{"formula": "ZrAs₂Se₅", "sg": "C2/m, no. 12", "xc": "r2SCAN+rVV10", "enthalpy of formation [eV per atom]": -0.60}
{"formula": "zinc-blende ZnSe", "sg": "F-43m", "xc": "r2SCAN+rVV10", "enthalpy of formation [eV per atom]": -0.83, "expt.": "formation enthalpy = -163 kJ/mol, or -0.8447 eV/atom (298 K)"}
{"formula": "K₂B₁₀O₁₄(OH)₄·H₂O", "sg": "P1̄, no. 2", "xc": "r²SCAN", "enthalpy of formation [eV per atom]": -2.23}
{"formula": "Y₂Ni₁₅Cu₂", "sg": "R3̄m, no. 166", "xc": "r²SCAN", "enthalpy of formation [eV per atom]": -0.17}
{"formula": "K₂CrO₄", "sg": "Pnma, no. 62", "xc": "revPBE", "remark": "it relaxed far from the starting structure", "enthalpy of formation [eV per atom]": -1.95, "expt.": "formation enthalpy = -1404 kJ/mol (298 K)"}
{"formula": "SnTiO3", "sg": "R-3c", "xc": "LAK", "remark": "doubtful: it includes the strain energy of another functional's geometry", "enthalpy of formation [eV per atom]": -2.43}
{"formula": "Na₃LiTcO₅", "sg": "P1̄, no. 2", "xc": "r²SCAN", "enthalpy of formation [eV per atom]": -1.83}
{"formula": "Mg₂TaPt₄Si₃", "sg": "P4̄m2, no. 115", "xc": "r²SCAN", "enthalpy of formation [eV per atom]": -0.66}